| Crystal | Space group | System | Method | Result |
|---|---|---|---|---|
| triclinic Hg2(H4TeO6)(H6TeO6)·2H2O | P-1 | holes in the valence band | HSE06 + spin-orbit coupling | thermoelectric power at 900 K and a carrier density of 1e+18 cm⁻³ 750 μV K⁻¹; thermoelectric power at 900 K and a carrier density of 1e+19 cm⁻³ 552 μV K⁻¹; thermoelectric power at 900 K and a carrier density of 1e+20 cm⁻³ 353 μV K⁻¹; thermoelectric power at 900 K and a carrier density of 1e+21 cm⁻³ 150 μV K⁻¹ |
| hexagonal CaNi3Al2 | P6/mmm | - | PET-OMat-S (machine-learned potential) | lowest optical-branch frequency at the BZ center (negative for an imaginary mode) 40.57 cm-1 |
| RuIr2Te6 | C2/m | - | DFT-r2SCAN | imaginary part of the interband dielectric function at 0.5 eV 12; imaginary part of the interband dielectric function at 0.75 eV 10; imaginary part of the interband dielectric function at 1 eV 7.8; imaginary part of the interband dielectric function at 1.25 eV 17; imaginary part of the interband dielectric function at 1.5 eV 15; imaginary part of the interband dielectric function at 2 eV 20 |
| Zr6MnBi2 | P-62m | - | DFT-r2SCAN | magnetic moment per atom 0.00 μB/atom |